r²SCAN + SOC run on thenardite-type Cd2O4Si, p-type carriers finished: highest power factor over relaxation time (300 K) = 20 ×10¹⁰ W/(m K² s), highest power factor over relaxation time (600 K) = 33 ×10¹⁰ W/(m K² s), highest power factor over relaxation time (900 K) = 37 ×10¹⁰ W/(m K² s)